formula; symmetry; system; method; lowest Γ-point phonon frequency excluding acoustic modes (imaginary reported as negative) [1/cm]
IrPt2Al2; P-3m1, No. 164; at a pressure of 20 GPa; PET-OMAD-S (machine-learned potential); 144.8
InGa5Te3Se3; Cm, No. 8; -2% [010] uniaxial strain; r²SCAN+D3(BJ); 42.66